We ran r2SCAN with spin–orbit coupling on Mn3FeN4 (I-42m) and found that its spin magnetisation is 0.92 T.
When RbBe2VF8 (R-3) is calculated with r2SCAN with spin–orbit coupling, the spin magnetisation is 0.14 T.
When MoCrGaC (P-6m2) is calculated with r2SCAN with spin–orbit coupling, the spin magnetisation is 0.49 T.
When CaAgCrCl6 (P-31c) is calculated with r2SCAN with spin–orbit coupling, the spin magnetisation is 0.16 T.
When TiFe3 (Cmcm) is calculated with r2SCAN with spin–orbit coupling, the spin magnetisation is 1.28 T.
When Ni3Cu (Pnma) is calculated with r2SCAN with spin–orbit coupling, the spin magnetisation is 0.54 T.
We ran r2SCAN with spin–orbit coupling on MnCo2AuN (P4/mmm) and found that its spin magnetisation is 1.37 T.
We ran r2SCAN with spin–orbit coupling on HfMnRh2 (Fm-3m) and found that its spin magnetisation is 0.90 T.
When Zr3TaCo8 (R3m) is calculated with r2SCAN with spin–orbit coupling, the spin magnetisation is 0.65 T.
We ran r2SCAN with spin–orbit coupling on NiPt3Ga (Cmcm) and found that its spin magnetisation is 0.20 T.
We ran r2SCAN with spin–orbit coupling on YCoNiSi2 (I-4m2) and found that its spin magnetisation is 0.20 T.
We ran r2SCAN with spin–orbit coupling on Sc2Co2In (Cmmm) and found that its spin magnetisation is 0.24 T.
We ran r2SCAN with spin–orbit coupling on Ca3Co4Ga2 (C2/m) and found that its spin magnetisation is 0.29 T.
We ran r2SCAN with spin–orbit coupling on FeRh4Ge2 (R-3m) and found that its spin magnetisation is 0.50 T.
When MgNi8 (I4/mmm) is calculated with r2SCAN with spin–orbit coupling, the spin magnetisation is 0.55 T.
When Fe2Co5 (C2/m) is calculated with r2SCAN with spin–orbit coupling, the spin magnetisation is 2.25 T.
When Co2CrAl (P4/mmm) is calculated with r2SCAN with spin–orbit coupling, the spin magnetisation is 0.82 T. In experiments on Co2CrAl (Fm-3m), the saturation moment per atom is 0.325 μB (low temperature compared to Tc, SQUID magnetometry).
When MnFe3Co4 (Im-3m) is calculated with r2SCAN with spin–orbit coupling, the spin magnetisation is 2.40 T.
When V(C4O4)(OH)·3H2O (P-1) is calculated with r2SCAN with spin–orbit coupling, the spin magnetisation is 0.12 T.
We ran r2SCAN with spin–orbit coupling on TlCuVCl5 (C2/c) and found that its spin magnetisation is 0.12 T.
We ran r2SCAN with spin–orbit coupling on Cr3Te4 (C2/m) and found that its spin magnetisation is 0.68 T. When Cr3Te4 (C2/m) is measured, the saturation moment per atom is 0.986 μB (monoclinic).
When Zr3Fe8Ga (R3m) is calculated with r2SCAN with spin–orbit coupling, the spin magnetisation is 1.03 T.
We ran r2SCAN with spin–orbit coupling on AgFeCr4Se8 (F-43m) and found that its spin magnetisation is 0.27 T.
When Sc2CoNi3 (R-3m) is calculated with r2SCAN with spin–orbit coupling, the spin magnetisation is 0.18 T.
We ran r2SCAN with spin–orbit coupling on MnNiRh4Ga2 (P4/mmm) and found that its spin magnetisation is 0.75 T.
We ran r2SCAN with spin–orbit coupling on Fe3Co (P4/nmm) and found that its spin magnetisation is 2.50 T. Experiment gives Fe3Co (phase not stated) a saturation magnetisation of 2.504 T (298 K).
We ran r2SCAN with spin–orbit coupling on Mn2CoPt9 (P4/mmm) and found that its spin magnetisation is 0.82 T.